DFT results

Crystal  Symmetry  Case  Functional  Remark  Substitution energy E_sub [eV]
Nb5Te  C2/m  I substituting for Te, 1 in 4  mBEEF  doubtful: it includes the strain energy of another functional's geometry  2.1
GaCuMg2Se4  I-42m  I on the Se site (ISe), 1 out of 20  DFT-HSE06  -  1.8